Simulation summary

Crystal & Space group & Method & Result \\
\hline
CrAsS & P213 & DFT-r2SCAN & convex hull distance ΔE$_{hull}$ 70 meV per atom; cohesive energy per atom 3.71 eV per atom; density 5.01 g/cm³ \\
tetracalcium aluminoferrite & Pnma, No. 62 & DFT-HSE06 & max abs(m) in Fe atomic spheres 3.75 μ_B; max abs(m) in O atomic spheres 0.18 μ_B \\